Computed values

Al1 As1 O4 (I-4, #82) | PBE | cell volume: 204.0 Å³ | number of atoms in the cell: 12 | volume per atom: 17.00 Å³
Al4 Hg1 Mg9 Se16 (C2, #5) | r²SCAN | cell volume: 1564 Å³ | number of formula units Z: 2 | volume per atom: 26.07 Å³
NbMoMn3P5 (Pmc21) | r2SCAN+rVV10 | cell volume: 579.6 Å³ | number of atoms in the cell: 40 | volume per atom: 14.49 Å³
NbS (P4/nmm) | PBEsol | cell volume (Z = 2): 61.03 Å³
Al1 Ca7 O48 Sr16 V1 W7 (P1, #1) | r2SCANh | cell volume (80 atoms): 1083 Å³ | volume per atom: 13.54 Å³
CoNi3B4 (Pm) | optPBE-vdW | cell volume (8 atoms): 65.10 Å³
Pd1 Th1 (Pnma, #62) | r²SCAN | cell volume: 195.3 Å³ | number of formula units Z: 4
Re1 S4 W1 (P-3m1, #164) | r2SCAN+D3(BJ) | cell volume (12 atoms): 214.1 Å³
Br3 F4 I1 Rb4 (Amm2, #38) | r²SCAN | cell volume: 663.5 Å³ | number of atoms in the cell: 24 | volume per atom: 27.65 Å³
Ga2 Sc1 (Imma, #74) | r²SCAN | cell volume: 212.2 Å³ | number of atoms in the cell: 12
Cd1 In1 Sb1 Te1 (R3m, #160) | SevenNet-0+D3(BJ) (machine-learned potential) | cell volume (hexagonal axes): 421.1 Å³ | number of formula units Z: 3
Pt2Mo-type MoNi2 (Immm) | r²SCAN | cell volume: 72.12 Å³ | number of atoms in the cell: 6